{"compound": "FrNa2Be6(BO3)5", "space_group": "C2", "method": "r²SCAN + SOC", "valence spin splitting [meV]": 1, "conduction spin splitting [meV]": 0.00}
{"compound": "rhombohedral Na2PbMgF6 (sodium lead magnesium fluoride)", "space_group": "R3", "method": "r²SCAN + SOC", "valence spin splitting [meV]": 2, "conduction spin splitting [meV]": 21, "conduction spin splitting coefficient α [eV Å]": 0.22}
{"compound": "monoclinic BaI2·2H2O", "space_group": "C2/c", "method": "r²SCAN + SOC", "valence spin splitting [meV]": 0.00, "valence spin splitting coefficient α [eV Å]": 0.00, "conduction spin splitting [meV]": 0.00, "conduction spin splitting coefficient α [eV Å]": 0.00}
{"compound": "brownmillerite Sr2In2O5", "space_group": "Ima2", "method": "r²SCAN + SOC", "valence spin splitting [meV]": 0.00, "conduction spin splitting [meV]": 0.00}
{"compound": "monoclinic Li3Cd2AuO6 (lithium cadmium gold oxide)", "space_group": "C2/m", "method": "r²SCAN + SOC", "valence spin splitting [meV]": 0.00, "valence spin splitting coefficient α [eV Å]": 0.00, "conduction spin splitting [meV]": 0.00, "conduction spin splitting coefficient α [eV Å]": 0.00}
{"compound": "monoclinic MgInF3 (magnesium indium fluoride)", "space_group": "C2/m", "method": "r²SCAN + SOC", "valence spin splitting [meV]": 0.00, "valence spin splitting coefficient α [eV Å]": 0.00, "conduction spin splitting [meV]": 0.00, "conduction spin splitting coefficient α [eV Å]": 0.00}
{"compound": "α-La2WO6", "method": "r²SCAN + SOC", "valence spin splitting [meV]": 0.00, "conduction spin splitting [meV]": 0.00, "conduction spin splitting coefficient α [eV Å]": 0.08}
{"compound": "trigonal ordered CdTe0.5S0.5", "space_group": "P3m1", "method": "r²SCAN + SOC", "valence spin splitting [meV]": 0.00, "conduction spin splitting [meV]": 0.00, "conduction spin splitting coefficient α [eV Å]": 0.20}
{"compound": "YIn3Se4", "space_group": "R-3m", "method": "r²SCAN + SOC", "valence spin splitting [meV]": 0.00, "valence spin splitting coefficient α [eV Å]": 0.00, "conduction spin splitting [meV]": 0.00, "conduction spin splitting coefficient α [eV Å]": 0.00}
{"compound": "trigonal RaCoIO6", "space_group": "P312", "method": "r²SCAN + SOC", "valence spin splitting [meV]": 68, "conduction spin splitting [meV]": 13}
{"compound": "triclinic C12H16Cl4N2O6Pd", "space_group": "P-1", "method": "r²SCAN + SOC", "valence spin splitting [meV]": 0.00, "valence spin splitting coefficient α [eV Å]": 0.00, "conduction spin splitting [meV]": 0.00, "conduction spin splitting coefficient α [eV Å]": 0.00}
{"compound": "BaTiS3", "space_group": "Pnma", "method": "r²SCAN + SOC", "valence spin splitting [meV]": 0.00, "valence spin splitting coefficient α [eV Å]": 0.00, "conduction spin splitting [meV]": 0.00, "conduction spin splitting coefficient α [eV Å]": 0.00}
{"compound": "C3H6N2O4", "space_group": "P21/c", "method": "r²SCAN + SOC", "valence spin splitting [meV]": 0.00, "valence spin splitting coefficient α [eV Å]": 0.00, "conduction spin splitting [meV]": 0.00, "conduction spin splitting coefficient α [eV Å]": 0.00}
{"compound": "triclinic C12H14ClN5O4", "space_group": "P-1", "method": "r²SCAN + SOC", "valence spin splitting [meV]": 0.00, "valence spin splitting coefficient α [eV Å]": 0.00, "conduction spin splitting [meV]": 0.00, "conduction spin splitting coefficient α [eV Å]": 0.00}
{"compound": "orthorhombic Na3CrN3 (sodium chromium nitride)", "space_group": "Cmc2_1", "method": "r²SCAN + SOC", "valence spin splitting [meV]": 4, "conduction spin splitting [meV]": 0.00}
{"compound": "orthorhombic Ca3P4 (calcium phosphide)", "space_group": "Fdd2", "method": "r²SCAN + SOC", "valence spin splitting [meV]": 0.00, "conduction spin splitting [meV]": 0.00}